{"formula": "MgAl2GeSb4", "sg": "I-42m, tetragonal", "xc": "HSE06 with spin-orbit coupling", "Eg,dir − Eg (HSE06+SOC) [eV]": 0.46, "SOC-induced band gap narrowing (HSE06) [eV]": 0.21}